DFT results

Compound  Symmetry  System  Method  Remark  Result
PrLuO3 perovskite  -  -  HSE06  4f levels left out  theoretical band gap 6.2 eV
K2LiTlSb2  Ibam  -  r²SCAN+rVV10  -  quadrupole coupling size (Sb) 379 MHz; highest NQR line (Sb) 113 MHz
OsIn3(001)  P42/mnm  -  r²SCAN+rVV10  may be polar  surface energy 1.4 J/m²
Mn3Si2Se6  P-31c  -  r2SCAN  -  shear modulus 28 GPa; Young's modulus 70 GPa
NaLiIn2Te4  I-4  -  r²SCAN+rVV10  -  energy above hull 25 meV/atom; cohesive energy 2.97 eV/atom; density 4.53 g/cm³; formation energy with spin-orbit coupling -0.709 eV/atom
Mn3Pd2Au  P4/mmm  -  r2SCAN  -  nearest neighbours (Mn–Pd) 2.71 Å; nearest neighbours (Mn–Au) 2.82 Å
C16H8Br6IS12  P-1  -  r²SCAN+rVV10  -  absorption of a small sphere in water (400 to 700 nm) 3.4 μm²/μm³; absorption of a small sphere in water (700 to 1350 nm) 2.1 μm²/μm³
Sr2CaWN4  Pmn21  -  r2SCAN  -  energy above hull 55 meV/atom; cohesive energy 5.26 eV/atom; density 5.10 g/cm³; formation energy with spin-orbit coupling -1.157 eV/atom
Zr(10-10) (P63/mmc)/InNbO4(010) (P2/c) junction  -  -  r²SCAN+rVV10  -  shortest distance across 2.04 Å; interface dipole -0.06 eV
CaFeCmHfO6  F-43m  -  r²SCAN+U  -  energy above hull 231 meV/atom; density 8.12 g/cm³; net moment 0.00 μB per formula unit; formation energy with spin-orbit coupling -2.986 eV/atom
RbAgMnCl5  C2/c  -  HSE06  -  theoretical band gap 1.1 eV
BaMgSiS4  P21/m  -  r2SCAN  -  strongest infrared line 575 cm-1; strongest infrared line's intensity 671 km/mol; total infrared intensity 2986 km/mol; highest polar longitudinal frequency 614 cm-1
ScInSe3  R3m  -  HSE06+D3(BJ)  -  theoretical band gap 1.8 eV
MgNiPt2  I4/mmm  -  r2SCAN  -  quadrupole coupling size (Ni) 31.3 MHz; highest NQR line (Ni) 15.7 MHz
BaBiO2F  P21/m  -  r2SCAN  -  electron mass (at 10° from a) 1.1 m_e; electron mass (along b) 1.3 m_e; electron mass (at 10° from the normal to the ab plane) 3.1 m_e
C16H28N2O5  P1  -  r²SCAN+rVV10  -  energy above hull 164 meV/atom; cohesive energy 4.45 eV/atom; density 1.30 g/cm³
La3Mg2Pd6  Im-3m  -  r2SCAN  -  nearest neighbours (Mg–Pd) 2.73 Å; nearest neighbours (La–Pd) 2.98 Å
NaRhO2  R3m  -  HSE06+BSE  -  energy of the lowest bright exciton 2.861 eV
Cu2VO5  Pnnm  -  HSE06  -  theoretical band gap 1.6 eV
ZnCdSi2As4  I-4  -  r2SCAN  -  energy of formation -0.2 eV per atom
Ba3Sr3Ir3AlGa2  Cm  -  PET-OMat-S (machine-learned potential)  -  bulk modulus 17 GPa
SrMg2Ag2Sn2  R-3m  -  r2SCAN  -  states at Fermi level with spin-orbit coupling 0.23 per eV per atom
amorphous Si0.261C0.739:H (31 at.% H, density 1.798 g/cm³)  -  -  r²SCAN+rVV10  a learned potential made the glass; this method failed its lab check; its conductivities tend to be low  Allen-Feldman thermal conductivity at 300 K 0.667 W/(m K); thermal diffusivity at 300 K 0.413 mm²/s
La4Al2O9(011)  P21/c  terminated by O over O and 2 Al  r2SCAN  -  outer atoms move out from slab middle (O) 0.00 Å